- BaMgSn [P4/nmm]: r2SCAN meta-GGA (remark: metallic, and in good metals electrons carry most of the heat) Pugh's ductility index (B/G) 1.47, longitudinal acoustic velocity 3.67 km s⁻¹, speed of sound (transverse waves) 2.19 km s⁻¹, average speed of sound 2.42 km s⁻¹, TD 224 K, minimal lattice thermal conductivity (k_min) 0.43 W m-1 K-1
- CoCr2SeS3 [Imm2]: r2SCAN meta-GGA Pugh's ductility index (B/G) 1.98, longitudinal acoustic velocity 5.75 km s⁻¹, speed of sound (transverse waves) 3.16 km s⁻¹, average speed of sound 3.52 km s⁻¹, TD 399 K, minimal lattice thermal conductivity (k_min) 0.97 W m-1 K-1
- SrRh4Ge6 [I-42m]: r2SCAN meta-GGA (remark: metallic, and in good metals electrons carry most of the heat) Pugh's ductility index (B/G) 2.24, longitudinal acoustic velocity 5.19 km s⁻¹, speed of sound (transverse waves) 2.75 km s⁻¹, average speed of sound 3.07 km s⁻¹, TD 350 K, minimal lattice thermal conductivity (k_min) 0.87 W m-1 K-1
- CaY2O2 [I4/mmm]: r²SCAN+rVV10 (remark: metallic, and in good metals electrons carry most of the heat) Pugh's ductility index (B/G) 1.72, longitudinal acoustic velocity 4.94 km s⁻¹, speed of sound (transverse waves) 2.83 km s⁻¹, average speed of sound 3.14 km s⁻¹, TD 315 K, minimal lattice thermal conductivity (k_min) 0.67 W m-1 K-1
- Ca5LaGa6 [Cmmm]: r2SCAN meta-GGA (remark: metallic, and in good metals electrons carry most of the heat) Pugh's ductility index (B/G) 1.53, longitudinal acoustic velocity 4.43 km s⁻¹, speed of sound (transverse waves) 2.61 km s⁻¹, average speed of sound 2.90 km s⁻¹, TD 296 K, minimal lattice thermal conductivity (k_min) 0.63 W m-1 K-1
- Ba7H12Cl2 [P-6]: r2SCAN meta-GGA Pugh's ductility index (B/G) 1.61, longitudinal acoustic velocity 3.80 km s⁻¹, speed of sound (transverse waves) 2.21 km s⁻¹, average speed of sound 2.45 km s⁻¹, TD 270 K, minimal lattice thermal conductivity (k_min) 0.62 W m-1 K-1
- La6CrSn2S14 [P1]: r2SCAN meta-GGA Pugh's ductility index (B/G) 2.10, longitudinal acoustic velocity 4.53 km s⁻¹, speed of sound (transverse waves) 2.44 km s⁻¹, average speed of sound 2.73 km s⁻¹, TD 280 K, minimal lattice thermal conductivity (k_min) 0.62 W m-1 K-1
- V6Mo5Fe [Immm]: r2SCAN meta-GGA (remark: metallic, and in good metals electrons carry most of the heat) Pugh's ductility index (B/G) 2.63, longitudinal acoustic velocity 6.24 km s⁻¹, speed of sound (transverse waves) 3.14 km s⁻¹, average speed of sound 3.52 km s⁻¹, TD 435 K, minimal lattice thermal conductivity (k_min) 1.2 W m-1 K-1
- C10H15Cl [P-1]: r²SCAN+rVV10 Pugh's ductility index (B/G) 2.28, longitudinal acoustic velocity 3.56 km s⁻¹, speed of sound (transverse waves) 1.88 km s⁻¹, average speed of sound 2.10 km s⁻¹, TD 313 K, minimal lattice thermal conductivity (k_min) 1.0 W m-1 K-1
- VPdPtAu [P4mm]: r2SCAN meta-GGA (remark: metallic, and in good metals electrons carry most of the heat) Pugh's ductility index (B/G) 3.06, longitudinal acoustic velocity 4.15 km s⁻¹, speed of sound (transverse waves) 1.98 km s⁻¹, average speed of sound 2.23 km s⁻¹, TD 267 K, minimal lattice thermal conductivity (k_min) 0.73 W m-1 K-1
- FeTi3(PO4)6 [R3]: r²SCAN+U Pugh's ductility index (B/G) 1.13, longitudinal acoustic velocity 6.07 km s⁻¹, speed of sound (transverse waves) 3.87 km s⁻¹, average speed of sound 4.25 km s⁻¹, TD 530 K, minimal lattice thermal conductivity (k_min) 1.3 W m-1 K-1
- TiW2Si6 [C222]: r2SCAN meta-GGA (remark: metallic, and in good metals electrons carry most of the heat) Pugh's ductility index (B/G) 1.27, longitudinal acoustic velocity 7.27 km s⁻¹, speed of sound (transverse waves) 4.51 km s⁻¹, average speed of sound 4.97 km s⁻¹, TD 621 K, minimal lattice thermal conductivity (k_min) 1.6 W m-1 K-1
- ScPdAl [Pnma]: r2SCAN meta-GGA (remark: metallic, and in good metals electrons carry most of the heat) Pugh's ductility index (B/G) 3.75, longitudinal acoustic velocity 5.30 km s⁻¹, speed of sound (transverse waves) 2.35 km s⁻¹, average speed of sound 2.65 km s⁻¹, TD 304 K, minimal lattice thermal conductivity (k_min) 0.82 W m-1 K-1
- CaMg14NiO16 [Pmmm]: r²SCAN+U Pugh's ductility index (B/G) 1.30, longitudinal acoustic velocity 9.38 km s⁻¹, speed of sound (transverse waves) 5.78 km s⁻¹, average speed of sound 6.38 km s⁻¹, TD 893 K, minimal lattice thermal conductivity (k_min) 2.6 W m-1 K-1
- Cu2ZnSnSeS3 [P1]: r2SCAN meta-GGA Pugh's ductility index (B/G) 2.40, longitudinal acoustic velocity 4.83 km s⁻¹, speed of sound (transverse waves) 2.50 km s⁻¹, average speed of sound 2.80 km s⁻¹, TD 304 K, minimal lattice thermal conductivity (k_min) 0.73 W m-1 K-1
- BaMgZnGe2 [I-4m2]: r2SCAN meta-GGA (remark: metallic, and in good metals electrons carry most of the heat) Pugh's ductility index (B/G) 1.38, longitudinal acoustic velocity 4.42 km s⁻¹, speed of sound (transverse waves) 2.68 km s⁻¹, average speed of sound 2.97 km s⁻¹, TD 310 K, minimal lattice thermal conductivity (k_min) 0.67 W m-1 K-1